First-principles data

NbRuPdCu (space group Pmmm) by PBEsol+DMFT → Sommerfeld constant 2.224 mJ/(mol K²)
LaRuIrB2 (space group I-4m2) by PBEsol+DMFT → Sommerfeld constant 2.595 mJ/(mol K²)
Sc₂ZrPd(110) slab (space group P4/mmm), thickness t = 4.6 Å by PBEsol+DMFT → Sommerfeld constant 11.744 mJ/(mol K²)
FeZn13 (space group C2/m), -1.2% biaxial strain in the (001) plane by PBEsol+DMFT → Sommerfeld constant 12.71 mJ/(mol K²)
Ru₂NiSn₃ (space group Cmmm), constrained to the Fe₂NiSn₃ lattice by PBEsol+DMFT → Sommerfeld constant 24.408 mJ/(mol K²)
Nb₃In (space group Pm3̄n), P = 3 GPa by PBEsol+DMFT → Sommerfeld constant 20.812 mJ/(mol K²)
Hf₂CrMn (space group Fm3̄m) by PBEsol+DMFT → Sommerfeld constant 43.12 mJ/(mol K²)
ScIrCoGe (space group F-43m), at 20 GPa by PBEsol+DMFT → Sommerfeld constant 23.572 mJ/(mol K²)
Pt2Co5Cu (space group Cmmm) by PBEsol+DMFT → Sommerfeld constant 102.56 mJ/(mol K²)
ordered TaW₀.₅Mo₀.₅ (space group Fm3̄m) by PBEsol+DMFT → Sommerfeld constant 3.234 mJ/(mol K²)
Zr₂VIn₃ (space group R3̄m), constrained to the Zr₂VAl₃ lattice by PBEsol+DMFT → Sommerfeld constant 25.248 mJ/(mol K²)
OsAg₂CuO₄ (space group P2/m) by PBEsol+DMFT → Sommerfeld constant 15.864 mJ/(mol K²)
Hf₄Ir₄Co₄Zn₃In (space group P4̄3m) by PBEsol+DMFT → Sommerfeld constant 37.15 mJ/(mol K²)
NiCuTe, (001) slab, roughly 12 angstroms thick, using the ordered phase's crystallographic axes by PBEsol+DMFT → Sommerfeld constant 5.997 mJ/(mol K²)
TiAl₂ (space group Cmmm), [001]–[010] shear strain: +4.5% by PBEsol+DMFT → Sommerfeld constant 3.198 mJ/(mol K²)
KBaV₂O₆ (space group Fm3̄m), constrained to the KBaTa₂O₆ lattice by PBEsol+DMFT → Sommerfeld constant 12.22 mJ/(mol K²)
Pd4Ag (space group R-3m), +1% uniaxial strain along [11-20] by PBEsol+DMFT → Sommerfeld constant 21.880 mJ/(mol K²)
TiVAs (space group P6̄2m), constrained to the TiCrAs lattice by PBEsol+DMFT → Sommerfeld constant 16.122 mJ/(mol K²)
Nb₃CoAl₃Ga₂ (space group P6̄2m), constrained to the Nb₃CoAl₃Si₂ lattice by PBEsol+DMFT → Sommerfeld constant 35.883 mJ/(mol K²)
VHf₃S₄Te₄ (space group P3m1) by PBEsol+DMFT → Sommerfeld constant 20.89 mJ/(mol K²)
Hf₂NbGa (space group P4/mmm) by PBEsol+DMFT → Sommerfeld constant 9.736 mJ/(mol K²)
NiCuAsO (space group P4/nmm), constrained to the PdCuAsO lattice by PBEsol+DMFT → Sommerfeld constant 9.436 mJ/(mol K²)
NbW₃S₂Se₆ (space group P6̄m2) by PBEsol+DMFT → Sommerfeld constant 7.94 mJ/(mol K²)
Co₃Ge₂ (space group R3̄m) by PBEsol+DMFT → Sommerfeld constant 25.950 mJ/(mol K²)